Calculated properties

When Ba8AsN4 (No. 12) is calculated with r2SCAN+rVV10, the elastic constant (C46) is 4.7 GPa.
We ran r2SCAN on SrPtTeO6 (No. 149) and found that its elastic Debye temperature is 370.7 K.
When NaCrSeS (No. 160) is calculated with r2SCAN (remark: without LO-TO splitting), the top optical phonon is 321 cm⁻¹.
We ran HSEsol on the (110) surface plane of CsAuC2 (No. 123) (10.0 Å film) and found that its computed band gap is 2.71 eV.
We ran r2SCAN+rVV10 on BaGdAgS3 (Cmcm) and found that its rms displacement at 298 K (Gd, a) is 0.080 Å, its rms displacement at 298 K (Gd, b) is 0.097 Å, its rms displacement at 298 K (Gd, c) is 0.080 Å, its rms displacement at 298 K (S, a) is 0.092 Å, its rms displacement at 298 K (S, b) is 0.096 Å and its rms displacement at 298 K (S, c) is 0.095 Å.
We ran r2SCAN on Sr12Lu23InO48 (No. 8) and found that its density is 8.38 g/cm³, its energy above competing phases is 35 meV/atom and its cohesive energy is 6.63 eV/atom.
When SrAl2Se2S2 (No. 66) (at 600 K) is calculated with r2SCAN+rVV10, the cubic forces at classical thermal displacements percent of harmonic is 24, the four phonon percent of heat carrying phonons scattering is 13 and the tunnelling percent of conductivity is 12.
We ran r2SCAN+rVV10 on Cs4La3BiS8 (No. 166) and found that its mean Bader basin volume (Cs) is 37.3 Å³, its mean Bader basin volume (La) is 21.6 Å³, its mean Bader basin volume (Bi) is 23.1 Å³ and its mean Bader basin volume (S) is 33.9 Å³.
We ran r2SCAN on Sm3OsO7 (No. 63) (remark: 4f levels left out) and found that its energy above hull is 5 meV/atom, its density is 8.42 g/cm³, its net moment without 4f moments is 0.00 μB per formula unit and its formation energy with spin-orbit coupling is -2.983 eV/atom.
When Li2TlAsBr6 (No. 148) (on the lattice of Li2TlSbBr6) is calculated with PET-OMat-S (machine-learned potential), the lowest optical phonon at the zone centre (negative if imaginary) is 14.21 cm⁻¹.
We ran r2SCAN on SrRhIrSn2 (P4/nmm) and found that its interband ε2 (3 eV) is 8.2 and its interband ε2 (5 eV) is 6.0.
When Sc on Zr's site in 1T-ZrS2 (P-3m1) (in the growth that favours it most) is calculated with r2SCAN+rVV10 with HSE06 band edges, the formation energy with Fermi level in mid gap is 0.50 eV.